We ran PBE+D3(BJ) on zinc-blende GaBi (F-43m) and found that its unit cell volume is 260.8 Å³ and its number of atoms in the cell is 8.

When Ga2Ru2V3 (R-3m) is calculated with PET-OMAD-S (machine-learned potential), the cell volume V (hexagonal axes) is 279.2 Å³, the number of formula units Z is 3 and the volume per atom is 13.29 Å³.

When InCu4Pd7 (P-1) is calculated with r²SCAN, the cell volume (12 atoms) is 171.4 Å³ and the volume per atom is 14.28 Å³.

When InAgPd2Sc4 (C2/m) is calculated with SOGGA, the cell volume (16 atoms) is 301.5 Å³.

We ran r²SCAN+rVV10 on Ni6SbN2 (P-31m) and found that its cell volume (Z = 1) is 112.3 Å³ and its volume per atom is 12.48 Å³.

When TaTlS2 (P6_3/mmc) is calculated with r²SCAN+rVV10, the unit cell volume (Z = 2) is 165.3 Å³.

We ran r²SCAN on Cs2Tl2ZnF6 (C2/m) and found that its cell volume V is 513.5 Å³ and its number of formula units Z is 2.

When ordered OsGe0.25Si0.75 (R-3m) is calculated with r²SCAN, the cell volume (hexagonal axes) is 311.3 Å³, the number of atoms in the cell is 24 and the volume per atom is 12.97 Å³.

When K2TaNbO6 (R3m) is calculated with r²SCAN, the unit cell volume (hexagonal axes, 30 atoms) is 385.5 Å³.

When HgCd3S4 (P-43m) is calculated with GGA-PBEsol, the cell volume is 198.8 Å³, the number of formula units Z is 1 and the volume per atom is 24.85 Å³.

When InKS (P2_1/m) is calculated with OFR2, the volume of the conventional unit cell (Z = 2) is 171.9 Å³.

We ran r²SCAN on chalcopyrite GaCuSe2 and found that its unit cell volume (16 atoms) is 349.0 Å³.

We ran HSE on Cd2Zn (Fm-3m) and found that its unit-cell volume is 266.2 Å³, its number of formula units Z is 4 and its volume per atom is 22.18 Å³.

When CsCl-type InPd is calculated with revPBE, the unit cell volume (2 atoms) is 36.73 Å³.

When La6Si4I5 (Amm2) is calculated with r²SCAN+rVV10, the unit-cell volume is 1005 Å³, the number of atoms in the cell is 30 and the volume per atom is 33.49 Å³.

We ran r²SCAN on PtIr6W5 (Immm) and found that its unit-cell volume is 356.4 Å³, its number of atoms in the cell is 24 and its volume per atom is 14.85 Å³.